| Crystal | Space group | Theory | ε∞ | Lattice contribution to the permittivity ε_latt | Refractive index | Birefringence δ | sub-gap reflectivity R | Electronic polarizability αe [Å³ per formula unit] | experiment |
|---|---|---|---|---|---|---|---|---|---|
| Sr2Nb2O7 | C2/m | r²SCAN | 3.22 | 9.82 | 1.79 | 0.089 | 0.081 | 19.9 | Sr2Nb2O7 (Cmc21): refractive index = 2.06 (at 589 nm, least principal value) |